Simulation summary

r2SCAN+rVV10 with HSE06 band edges gives Cr substituting for Cd in tetragonal Cd₅TeS₄ (I-4m2) (site 2a: 0 0 0) a free-to-bound emission linewidth at 300 K (electron capture in charge state +1) of 0.35 eV.
r2SCAN with HSE06 band edges predicts that As substituting for Ge in monoclinic Ge(SO₃)₂ (P2₁/c) has a PL FWHM (300 K, hole capture, initial charge -1) of 0.71 eV.